Computed values

GaIrCoTi (F-43m) | r2SCAN | electrons per atom (filled shells, Ti 3d) 2.9 | band centre from the Fermi level (filled shells, Ti 3d) -2.77 eV | electrons per atom (filled shells, Co 3d) 7.8 | band centre from the Fermi level (filled shells, Co 3d) -2.30 eV | electrons per atom (filled shells, Ir 5d) 8.0 | band centre from the Fermi level (filled shells, Ir 5d) -3.53 eV
GaRu2LaC (Cmcm) | r2SCAN | electrons per atom (filled shells, La 5d) 2.0 | electrons per atom (filled shells, La 4f) 0.2 | band centre from the Fermi level (filled shells, La 4f) -2.08 eV | electrons per atom (filled shells, Ru 4d) 7.2 | band centre from the Fermi level (filled shells, Ru 4d) -2.59 eV | electrons per atom (filled shells, Ga 4s) 1.1
Ba2MgGa4Ge3 (P-4m2) | r2SCAN | electrons per atom (filled shells, Ge 4s) 1.4 | band centre from the Fermi level (filled shells, Ge 4s) -8.70 eV | electrons per atom (filled shells, Ge 4p) 3.0 | band centre from the Fermi level (filled shells, Ge 4p) -3.43 eV
GaPt6Ba2Ge (R-3m) | r2SCAN | electrons per atom (filled shells, Ga 4p) 2.4 | band centre from the Fermi level (filled shells, Ga 4p) -3.50 eV | electrons per atom (filled shells, Ge 4s) 1.4 | band centre from the Fermi level (filled shells, Ge 4s) -10.00 eV | electrons per atom (filled shells, Ge 4p) 3.1 | band centre from the Fermi level (filled shells, Ge 4p) -4.18 eV
HgAgLa (P-6m2) | r2SCAN | electrons per atom (filled shells, Hg 5d) 9.9 | band centre from the Fermi level (filled shells, Hg 5d) -7.71 eV
Pd3CuAg3O8 (C2/m) | r2SCAN+U | electrons per atom (filled shells, O 2p) 4.9 | band centre from the Fermi level (filled shells, O 2p) -4.68 eV
CuRhMg4 (I422) | r2SCAN | electrons per atom (filled shells, Rh 4d) 9.0 | band centre from the Fermi level (filled shells, Rh 4d) -2.23 eV | electrons per atom (filled shells, Cu 3d) 9.8 | band centre from the Fermi level (filled shells, Cu 3d) -3.25 eV
Au2MgSrGe (Imm2) | r2SCAN | electrons per atom (filled shells, Au 5d) 9.8 | band centre from the Fermi level (filled shells, Au 5d) -4.79 eV | electrons per atom (filled shells, Ge 4s) 1.7 | band centre from the Fermi level (filled shells, Ge 4s) -8.53 eV | electrons per atom (filled shells, Ge 4p) 3.7 | band centre from the Fermi level (filled shells, Ge 4p) -2.62 eV
CoHf2B2 (Cmmm) | r2SCAN | electrons per atom (filled shells, Hf 5d) 3.0 | band centre from the Fermi level (filled shells, Hf 5d) -2.67 eV | electrons per atom (filled shells, Co 3d) 7.7 | band centre from the Fermi level (filled shells, Co 3d) -2.24 eV | electrons per atom (filled shells, B 2p) 2.6 | band centre from the Fermi level (filled shells, B 2p) -3.78 eV
BeCdTe2 (Pmn2_1) | r2SCAN+rVV10 | electrons per atom (filled shells, Cd 4d) 10 | band centre from the valence band top (filled shells, Cd 4d) -8.64 eV | electrons per atom (filled shells, Te 5s) 1.6 | band centre from the valence band top (filled shells, Te 5s) -11.25 eV | electrons per atom (filled shells, Te 5p) 4.6 | band centre from the valence band top (filled shells, Te 5p) -2.60 eV
Sn2Pd3P (Cmc2_1) | r2SCAN | electrons per atom (filled shells, Pd 4d) 9.2 | band centre from the Fermi level (filled shells, Pd 4d) -3.81 eV | electrons per atom (filled shells, Sn 5s) 1.5 | band centre from the Fermi level (filled shells, Sn 5s) -7.35 eV | electrons per atom (filled shells, Sn 5p) 2.4 | band centre from the Fermi level (filled shells, Sn 5p) -3.53 eV
NaGaCl2F2 (Cmcm) | r2SCAN | electrons per atom (filled shells, Ga 4s) 0.6 | band centre from the valence band top (filled shells, Ga 4s) -6.84 eV | electrons per atom (filled shells, Ga 4p) 0.7 | band centre from the valence band top (filled shells, Ga 4p) -3.18 eV | electrons per atom (filled shells, Cl 3p) 5.4 | band centre from the valence band top (filled shells, Cl 3p) -1.37 eV
K2RaSnTe4 (I-42m) | r2SCAN+rVV10 | electrons per atom (filled shells, K 3p) 6.0 | band centre from the valence band top (filled shells, K 3p) -13.69 eV | electrons per atom (filled shells, Sn 5s) 1.4 | band centre from the valence band top (filled shells, Sn 5s) -7.42 eV | electrons per atom (filled shells, Sn 5p) 2.3 | electrons per atom (filled shells, Te 5s) 1.8
Yb2O2CN2 (P-3m1) | r2SCAN | electrons per atom (filled shells, O 2p) 4.9 | band centre from the valence band top (filled shells, O 2p) -2.64 eV | electrons per atom (filled shells, N 2p) 3.9 | band centre from the valence band top (filled shells, N 2p) -3.46 eV
Sc6GeSb2Te3 (C2/m) | r2SCAN | electrons per atom (filled shells, Sc 3d) 1.8 | band centre from the Fermi level (filled shells, Sc 3d) -2.69 eV | electrons per atom (filled shells, Ge 4s) 1.5 | band centre from the Fermi level (filled shells, Ge 4s) -8.67 eV | electrons per atom (filled shells, Ge 4p) 3.5 | band centre from the Fermi level (filled shells, Ge 4p) -2.22 eV
Sc4PdInGa2 (R-3m) | r2SCAN | electrons per atom (filled shells, In 5p) 2.4 | band centre from the Fermi level (filled shells, In 5p) -2.91 eV | electrons per atom (filled shells, Ga 4s) 1.3 | band centre from the Fermi level (filled shells, Ga 4s) -6.66 eV | electrons per atom (filled shells, Ga 4p) 2.6 | band centre from the Fermi level (filled shells, Ga 4p) -2.53 eV
Ba2PdAg3Sb4 (P-4m2) | r2SCAN+rVV10 | electrons per atom (filled shells, Sb 5s) 1.8 | band centre from the Fermi level (filled shells, Sb 5s) -9.43 eV | electrons per atom (filled shells, Sb 5p) 4.0 | band centre from the Fermi level (filled shells, Sb 5p) -2.85 eV
CsDyMo2O8 (P2/c) | r2SCAN | electrons per atom (filled shells, O 2p) 4.8 | band centre from the valence band top (filled shells, O 2p) -2.03 eV
Zr2ZnAl (P4/mmm) | r2SCAN | electrons per atom (filled shells, Zr 4d) 3.3 | band centre from the Fermi level (filled shells, Zr 4d) -1.71 eV | electrons per atom (filled shells, Zn 3d) 9.9 | band centre from the Fermi level (filled shells, Zn 3d) -7.21 eV | electrons per atom (filled shells, Al 3p) 2.5 | band centre from the Fermi level (filled shells, Al 3p) -2.48 eV
M'-lutetium orthotantalate | r2SCAN | electrons per atom (filled shells, Lu 5d) 1.1 | band centre from the valence band top (filled shells, Lu 5d) -2.91 eV | electrons per atom (filled shells, Lu 4f) 14 | band centre from the valence band top (filled shells, Lu 4f) -1.56 eV | electrons per atom (filled shells, Ta 5d) 2.3 | band centre from the valence band top (filled shells, Ta 5d) -3.57 eV
TlPSe2S (Immm) | r2SCAN+rVV10 | electrons per atom (filled shells, Tl 6s) 1.9 | band centre from the valence band top (filled shells, Tl 6s) -4.17 eV | electrons per atom (filled shells, Tl 6p) 0.9 | electrons per atom (filled shells, P 3p) 2.9 | electrons per atom (filled shells, Se 4p) 4.4 | band centre from the valence band top (filled shells, Se 4p) -2.00 eV
LaGaSi (Pmma) | r2SCAN | electrons per atom (filled shells, La 5d) 2.2 | band centre from the Fermi level (filled shells, La 5d) -2.17 eV | electrons per atom (filled shells, La 4f) 0.1 | band centre from the Fermi level (filled shells, La 4f) -1.81 eV | electrons per atom (filled shells, Ga 4s) 1.0 | band centre from the Fermi level (filled shells, Ga 4s) -7.29 eV
La3Au4Ga4 (Immm) | r2SCAN | electrons per atom (filled shells, Ga 4s) 1.3 | band centre from the Fermi level (filled shells, Ga 4s) -6.36 eV | electrons per atom (filled shells, Ga 4p) 2.3 | band centre from the Fermi level (filled shells, Ga 4p) -2.67 eV
TiMnRhSi (F-43m) | r2SCAN | electrons per atom (filled shells, Ti 3d) 2.9 | band centre from the valence band top (filled shells, Ti 3d) -2.73 eV | electrons per atom (filled shells, Mn 3d) 6.2 | band centre from the valence band top (filled shells, Mn 3d) -1.39 eV | electrons per atom (filled shells, Rh 4d) 8.3 | band centre from the valence band top (filled shells, Rh 4d) -4.00 eV
Sr2Ca2In2N (I41/amd) | r2SCAN | electrons per atom (filled shells, In 5s) 1.5 | band centre from the Fermi level (filled shells, In 5s) -5.05 eV | electrons per atom (filled shells, In 5p) 3.0 | band centre from the Fermi level (filled shells, In 5p) -1.15 eV | electrons per atom (filled shells, N 2p) 4.9 | band centre from the Fermi level (filled shells, N 2p) -1.88 eV
LaFeNi2 (P63/mmc) | r2SCAN | electrons per atom (filled shells, Ni 3d) 8.8 | band centre from the Fermi level (filled shells, Ni 3d) -2.04 eV
GaPt2Sr2 (Immm) | r2SCAN | electrons per atom (filled shells, Pt 5d) 9.3 | band centre from the Fermi level (filled shells, Pt 5d) -3.17 eV | electrons per atom (filled shells, Ga 4s) 1.5 | band centre from the Fermi level (filled shells, Ga 4s) -6.46 eV | electrons per atom (filled shells, Ga 4p) 2.6 | band centre from the Fermi level (filled shells, Ga 4p) -2.81 eV
TiY2BaN4 (Cmcm) | r2SCAN | electrons per atom (filled shells, Ba 5p) 5.9 | band centre from the valence band top (filled shells, Ba 5p) -12.12 eV | electrons per atom (filled shells, Y 4d) 1.5 | band centre from the valence band top (filled shells, Y 4d) -1.77 eV | electrons per atom (filled shells, Ti 3d) 2.4 | band centre from the valence band top (filled shells, Ti 3d) -2.38 eV
C13H13NO (P-1) | r2SCAN+rVV10 | electrons per atom (filled shells, C 2p) 2.8 | band centre from the valence band top (filled shells, C 2p) -4.80 eV | electrons per atom (filled shells, H 1s) 0.6 | band centre from the valence band top (filled shells, H 1s) -5.90 eV | electrons per atom (filled shells, O 2p) 4.7 | band centre from the valence band top (filled shells, O 2p) -4.88 eV
La4IrTe2S (P2/m) | r2SCAN+rVV10 | electrons per atom (filled shells, Te 5s) 1.6 | band centre from the Fermi level (filled shells, Te 5s) -11.70 eV | electrons per atom (filled shells, Te 5p) 4.4 | band centre from the Fermi level (filled shells, Te 5p) -3.38 eV | electrons per atom (filled shells, S 3p) 4.6 | band centre from the Fermi level (filled shells, S 3p) -4.41 eV
PtTi3N (Pm-3m) | r2SCAN | electrons per atom (filled shells, Ti 3d) 2.7 | band centre from the Fermi level (filled shells, Ti 3d) -2.40 eV | electrons per atom (filled shells, Pt 5d) 8.9 | band centre from the Fermi level (filled shells, Pt 5d) -3.74 eV | electrons per atom (filled shells, N 2p) 4.2 | band centre from the Fermi level (filled shells, N 2p) -5.63 eV
V3RbCs2F12 (P-1) | r2SCAN+U | electrons per atom (filled shells, Cs 5p) 6.0 | band centre from the valence band top (filled shells, Cs 5p) -7.49 eV | electrons per atom (filled shells, Rb 4p) 6.0 | band centre from the valence band top (filled shells, Rb 4p) -9.59 eV | electrons per atom (filled shells, V 3d) 2.9 | band centre from the valence band top (filled shells, V 3d) -2.48 eV